Computed values

Compound	Symmetry	Case	Method	Remark	Result	experiment
YGaBr₆	Fm-3m, no. 225	-	DFT-LDA	-	Poisson's ratio νH in the Hill approximation 0.299; longitudinal sound velocity vl (polycrystalline) 4.072 km s⁻¹; polycrystalline transverse sound velocity 2.179 km s⁻¹; Debye temperature from elastic wave velocities 220.6 K	-
V(110) on a baddeleyite-structured ZrO₂(111) substrate	-	-	r2SCAN+rVV10	this method failed a lab check: a work of adhesion's change between two substrates	W_sep 2.49 J/m2; work of adhesion Wad (at most 2γ_metal) 2.49 J/m2; contact angle θ 98.6 deg	-
ZnGe₂B₁₂	Pnma, no. 62	-	r2SCAN+rVV10	-	calculated density 3.95 g/cc; E_compound − E_competing phases 19 meV/atom; atomisation energy per atom 5.69 eV/atom	-
Ba₃Fe₂PbO₉	P-3m1, no. 164	-	DFT (r2SCAN)	not the ground state	lowest optical-branch frequency at the BZ center (negative for an imaginary mode) -191.0 cm^-1	-
alpha-quartz silica	P3₂21, no. 154	(Cuᵢ + Ga_Si) complex	DFT (r2SCAN)	-	metastable trap level Et − Ev (0/-1) 6.45 eV	-
Ba₃Gd₄O₉	R32, no. 155	-	DFT (r2SCAN)	-	shortest Gd–O bond length 2.24 Å; shortest Ba–O bond length 2.63 Å	-
rutile SnO2	P42/mnm	interstitial Sn	r2SCAN with HSE06 band edges	further charges may be stable	trap depth Ec − Et (+1/0) 0.03 eV	-
α-BiB3O6	C2	-	DFT (r2SCAN)	-	specific heat cv at 298 K 0.417 J g⁻¹ K⁻¹	-
TiMoPt₄Ag₂	P-4m2, no. 115	-	SevenNet-0 (machine-learned potential)	-	single-crystal elastic constant C44 66.44 GPa; Poisson's ratio νH in the Hill approximation 0.375; longitudinal sound velocity vl (polycrystalline) 4.442 km s⁻¹; polycrystalline transverse sound velocity 1.984 km s⁻¹; Debye temperature from elastic wave velocities 264.7 K	-
IGZO	R3m, no. 160	(0001)-plane biaxial strain: +1%	DFT (r2SCAN)	-	lattice parameter a 3.352 Å; c 25.56 Å; calculated density 6.287 g/cc; mean nearest-neighbour distance 1.990 Å; shortest bond length from O to its first coordination sphere 1.936 Å; maximum distance from O to its first-shell neighbors 2.207 Å	InGaZnO4 (R-3m): density = 6.1 g/cm³ (single crystal, epitaxial film, X-ray reflectivity)
Ti₃GeN₂	P6₃/mmc, no. 194	-	LDA (VWN)	-	electronic DOS in a window of about ±0.4 eV centered on the Fermi energy 0.462 states/eV per atom	-
CaFeV(P₂O₇)₂	P1, no. 1	-	r2SCAN+U and HSE06	-	vibrational frequency with the highest IR intensity 1128 cm^-1; intensity of the strongest IR band 2028 km/mol; total IR intensity 19353 km/mol; ωLO,max 1283 cm^-1	-
V₄O₅F₇	P1, no. 1	-	Boltzmann equation in the hybrid HSE06	-	coherence (tunnelling) conductivity normalised to total κL at 300 K (HSE06 + BTE) 14.91 %; HSE06 mean relative line width of the phonon modes at 300 K from the Peierls-Boltzmann equation 2.36 %	-
Na₂ZnGe	Cmcm, no. 63	-	DFT (r2SCAN)	-	formation energy from the elements -0.21 eV/atom	-
KN₃(100)/CuInSe₂(103) interface	-	-	r2SCAN+rVV10	-	W_sep 0.367 J/m2; smallest cross-interface atomic separation 2.24 Å; interface dipole barrier -1.29 eV	-
YMgScSe4	Imma	-	r2SCAN+rVV10 and r2SCAN	-	Fröhlich polaron constant α of conduction electrons 1.24; e⁻ polaron binding energy 42 meV; e⁻ polaron eff. mass 0.59 mₑ; hole Fröhlich coupling constant 1.58; h⁺ polaron binding energy 54 meV	-
SrInN	P4/nmm	-	MVS	-	electronic DOS in a window of about ±0.2 eV centered on the Fermi energy 0.157 states/eV per atom	-
Mg2NbN3	C2/c	Li on Mg's site, in the growth that favours it most	r2SCAN with HSE06 band edges	-	ΔEf(q = 0) with the Fermi energy at the VBM 2.08 eV; ΔEf(q = -1) with the Fermi energy at the VBM 2.10 eV	-
Cs₂RbPuCl₆	P2₁/c, no. 14	-	r2SCAN+U	-	abs(CQ) for Rb 3.06 MHz; maximum rubidium nuclear quadrupole resonance (NQR) frequency 1.54 MHz	-
Se	Cc	-	r2SCAN+rVV10 shifted to the HSE06 gap	-	calculated absorption edge offset above Eg 0.09 eV; absorption threshold for vertical transitions at α = 10 μm⁻¹ 1.75 eV; direct contribution to the absorption coefficient at 589 nm 35 per μm; ideal solar cell efficiency η (thickness L = 0.5 μm, direct absorption) 29.9 %	-
Rb₃Ti₃P₇S₂₅	P6₃, no. 173	-	r2SCAN+rVV10	-	shear modulus of elasticity 6.5 GPa; E-modulus 17.2 GPa; ν 0.32; calculated density 2.38 g/cc; B 15.4 GPa; A^U 0.51	-
ScFeRh2	Fm-3m	-	DFT (r2SCAN)	-	shear modulus of elasticity 75 GPa; E-modulus 197 GPa	-
cubic strontium fluoride	-	negative charge carriers (e⁻)	r2SCAN with spin–orbit coupling	-	highest power factor normalised by the relaxation time at 300 K 3.0 ×10¹⁰ W/(m K² s); highest power factor normalised by the relaxation time at 600 K 8.4 ×10¹⁰ W/(m K² s); highest power factor normalised by the relaxation time at 900 K 15 ×10¹⁰ W/(m K² s)	-
Ca5Au4Mg	P4/mmm	+2.4% uniaxial strain along [001]	DFT (r2SCAN)	-	calculated bandgap 0.00 eV	-